r²SCAN run on HfTa3B4 (Pmm2) finished: density of states at the Fermi energy = 0.21 per eV per atom
r2SCAN+rVV10 with HSE06 band edges run on CeO2 (111) (Fm-3m) on top of DyCl3 (021) (Cmcm) (remark: 4f levels left out) finished: valence band offset (film relative to the substrate) = 0.04 eV, conduction band offset (film relative to the substrate) = -1.26 eV